DFT results

Compound  Space group  Method  Result  expt.
NbV$_4$Mo  F$\bar{4}$3m  r2SCAN  E$_{hull}$ 31 meV/atom; cohesive energy 5.18 eV per atom; total DOS at the Fermi energy 0.32 per eV per atom; unenhanced Sommerfeld coefficient γ 4.44 mJ/(mol K²); volumetric mass density 7.43 g/cm^3  -
YPd$_4$Al  Cmmm  r2SCAN  E$_{hull}$ 86 meV/atom; cohesive energy 4.87 eV per atom; total DOS at the Fermi energy 0.31 per eV per atom; unenhanced Sommerfeld coefficient γ 4.44 mJ/(mol K²); volumetric mass density 8.64 g/cm^3  -
Sc$_4$Nb$_2$Al$_3$C$_3$  C2/c  r2SCAN  E$_{hull}$ 72 meV/atom; cohesive energy 5.82 eV per atom; total DOS at the Fermi energy 0.49 per eV per atom; unenhanced Sommerfeld coefficient γ 13.8 mJ/(mol K²); volumetric mass density 4.08 g/cm^3  -
Sc$_4$ZnSnN$_2$  P$\bar{6}$m2  r2SCAN  E$_{hull}$ 137 meV/atom; cohesive energy 5.07 eV per atom; total DOS at the Fermi energy 0.58 per eV per atom; unenhanced Sommerfeld coefficient γ 10.96 mJ/(mol K²); volumetric mass density 4.97 g/cm^3; formation enthalpy with spin-orbit coupling -1.264 eV per atom  -
Pd$_7$P  Aea2  r2SCAN  E$_{hull}$ 64 meV/atom; cohesive energy 4.24 eV per atom; total DOS at the Fermi energy 0.52 per eV per atom; unenhanced Sommerfeld coefficient γ 9.84 mJ/(mol K²); volumetric mass density 10.81 g/cm^3  -
ZrZn$_7$  P4/mmm  r2SCAN  E$_{hull}$ 88 meV/atom; cohesive energy 2.13 eV per atom; total DOS at the Fermi energy 0.28 per eV per atom; unenhanced Sommerfeld coefficient γ 5.28 mJ/(mol K²); volumetric mass density 7.50 g/cm^3  -
Ca3YZn4  P4/mmm  r2SCAN  E$_{hull}$ 25 meV/atom; cohesive energy 2.30 eV per atom; total DOS at the Fermi energy 0.60 per eV per atom; unenhanced Sommerfeld coefficient γ 11.36 mJ/(mol K²); volumetric mass density 4.08 g/cm^3  -
ZrTaC  Pmmn  r2SCAN  E$_{hull}$ 113 meV/atom; cohesive energy 7.70 eV per atom; total DOS at the Fermi energy 0.48 per eV per atom; unenhanced Sommerfeld coefficient γ 3.42 mJ/(mol K²); volumetric mass density 10.07 g/cm^3; formation enthalpy with spin-orbit coupling -0.614 eV per atom  -
ordered Ta$_{0.5}$Nb$_{0.5}$V$_2$  F$\bar{4}$3m  r2SCAN  E$_{hull}$ 15 meV/atom; cohesive energy 5.60 eV per atom; total DOS at the Fermi energy 1.85 per eV per atom; unenhanced Sommerfeld coefficient γ 13.08 mJ/(mol K²); volumetric mass density 8.82 g/cm^3; formation enthalpy with spin-orbit coupling -0.088 eV per atom  -
La$_6$SbAs$_2$S$_3$  C2/m  r²SCAN+rVV10  E$_{hull}$ 25 meV/atom; cohesive energy 5.72 eV per atom; total DOS at the Fermi energy 0.39 per eV per atom; unenhanced Sommerfeld coefficient γ 10.9 mJ/(mol K²); volumetric mass density 5.90 g/cm^3; formation enthalpy with spin-orbit coupling -2.093 eV per atom  -
TiRhAu$_4$  Cm  r2SCAN  E$_{hull}$ 98 meV/atom; cohesive energy 4.21 eV per atom; total DOS at the Fermi energy 0.61 per eV per atom; unenhanced Sommerfeld coefficient γ 8.64 mJ/(mol K²); volumetric mass density 15.53 g/cm^3; formation enthalpy with spin-orbit coupling -0.256 eV per atom  -
Sc$_4$Mg$_5$Co$_2$  P2/m  r2SCAN  E$_{hull}$ 88 meV/atom; cohesive energy 3.19 eV per atom; total DOS at the Fermi energy 0.71 per eV per atom; unenhanced Sommerfeld coefficient γ 18.4 mJ/(mol K²); volumetric mass density 2.99 g/cm^3  -
NiPt$_3$Te$_8$  C2/m  r²SCAN+rVV10  E$_{hull}$ 5 meV/atom; cohesive energy 3.99 eV per atom; total DOS at the Fermi energy 0.36 per eV per atom; unenhanced Sommerfeld coefficient γ 10.2 mJ/(mol K²); volumetric mass density 9.45 g/cm^3; formation enthalpy with spin-orbit coupling -0.356 eV per atom  -
SrCaF5  P4/mmm  r2SCAN  E$_{hull}$ 88 meV/atom; cohesive energy 4.74 eV per atom; total DOS at the Fermi energy 0.13 per eV per atom; unenhanced Sommerfeld coefficient γ 2.10 mJ/(mol K²); volumetric mass density 4.03 g/cm^3  -
Ba$_2$SrSn$_2$Sb$_4$  C2/m  r²SCAN+rVV10  E$_{hull}$ 52 meV/atom; cohesive energy 3.52 eV per atom; total DOS at the Fermi energy 0.30 per eV per atom; unenhanced Sommerfeld coefficient γ 6.39 mJ/(mol K²); volumetric mass density 5.69 g/cm^3; formation enthalpy with spin-orbit coupling -0.800 eV per atom  -
K3InCr2Cl9  P-3m1  r²SCAN+U+rVV10  E$_{hull}$ 75 meV/atom; total DOS at the Fermi energy 0.08 per eV per atom; unenhanced Sommerfeld coefficient γ 2.9 mJ/(mol K²); volumetric mass density 2.83 g/cm^3  -
CoSb$_2$  Pnnm  r2SCAN  E$_{hull}$ 46 meV/atom; cohesive energy 3.35 eV per atom; total DOS at the Fermi energy 0.28 per eV per atom; unenhanced Sommerfeld coefficient γ 2.01 mJ/(mol K²); volumetric mass density 8.32 g/cm^3; formation enthalpy with spin-orbit coupling -0.079 eV per atom  CoSb2 (P21/c): formation enthalpy = -54 kJ/mol (298 K); CoSb2 (arsenopyrite, P21/c): density = 8.37 g/cm³ (298 K)
SrMg$_4$Al  Pmma  r2SCAN  E$_{hull}$ 47 meV/atom; cohesive energy 2.11 eV per atom; total DOS at the Fermi energy 0.34 per eV per atom; unenhanced Sommerfeld coefficient γ 4.86 mJ/(mol K²); volumetric mass density 2.22 g/cm^3  -
Ti$_7$MoN$_8$  Fm$\bar{3}$m  r2SCAN  E$_{hull}$ 29 meV/atom; cohesive energy 6.53 eV per atom; total DOS at the Fermi energy 0.40 per eV per atom; unenhanced Sommerfeld coefficient γ 15.2 mJ/(mol K²); volumetric mass density 5.91 g/cm^3  -
Ba$_3$Pt$_2$As$_4$  C2/m  r²SCAN+rVV10  E$_{hull}$ 20 meV/atom; cohesive energy 4.56 eV per atom; total DOS at the Fermi energy 0.37 per eV per atom; unenhanced Sommerfeld coefficient γ 7.83 mJ/(mol K²); volumetric mass density 7.79 g/cm^3; formation enthalpy with spin-orbit coupling -1.083 eV per atom  -
NbIrIn  P$\bar{6}$2m  r2SCAN  E$_{hull}$ 61 meV/atom; cohesive energy 5.68 eV per atom; total DOS at the Fermi energy 0.40 per eV per atom; unenhanced Sommerfeld coefficient γ 2.85 mJ/(mol K²); volumetric mass density 12.86 g/cm^3; formation enthalpy with spin-orbit coupling -0.360 eV per atom  -
La$_8$SiTe$_4$S$_3$  R$\bar{3}$m  r²SCAN+rVV10  E$_{hull}$ 13 meV/atom; cohesive energy 5.59 eV per atom; total DOS at the Fermi energy 0.47 per eV per atom; unenhanced Sommerfeld coefficient γ 17.6 mJ/(mol K²); volumetric mass density 6.03 g/cm^3; formation enthalpy with spin-orbit coupling -1.970 eV per atom  -
Sc$_2$In  P6$_3$/mmc  r2SCAN  E$_{hull}$ 0.0 meV/atom; cohesive energy 3.96 eV per atom; total DOS at the Fermi energy 0.88 per eV per atom; unenhanced Sommerfeld coefficient γ 6.21 mJ/(mol K²); volumetric mass density 4.92 g/cm^3  -
La$_6$BiSb$_2$Se$_3$  C2/m  r²SCAN+rVV10  E$_{hull}$ 10 meV/atom; cohesive energy 5.33 eV per atom; total DOS at the Fermi energy 0.45 per eV per atom; unenhanced Sommerfeld coefficient γ 12.7 mJ/(mol K²); volumetric mass density 6.66 g/cm^3; formation enthalpy with spin-orbit coupling -1.856 eV per atom  -